With r²SCAN+rVV10, we obtain for Na2MgSnS4 [I-4] a net moment per formula unit of 0.00 μB. Calculations on trigonal CoCuAl [P3m1, trigonal] with DFT (PBEsol) (remark: doubtful; another spin order may be lower) yield a net moment per formula unit of 0.85 μB. With HSE06 hybrid DFT, we obtain for tetragonal Fe₆Pt₃PdNi₂ [P4/mmm, tetragonal] (remark: another spin order may be lower) a net moment per formula unit of 21.93 μB. Calculations on RbHP2O6 [Cc] with r2SCAN meta-GGA yield a net moment per formula unit of 0.00 μB. Calculations on Li2LaScHg2Sb4 [P-3m1] with r2SCAN meta-GGA yield a net moment per formula unit of 0.00 μB. Calculations on tetragonal LiBeP [P4/nmm, tetragonal] with HSE06 hybrid DFT yield a net moment per formula unit of 0.00 μB. Calculations on cubic Fe₄Co₃Pd [Im3̄m, cubic] with DFT (PBE) (remark: another spin order may be lower) yield a net moment per formula unit of 16.76 μB. With r2SCAN meta-GGA, we obtain for Cs3RbCu2F9 [P-3m1] a net moment per formula unit of 0.00 μB.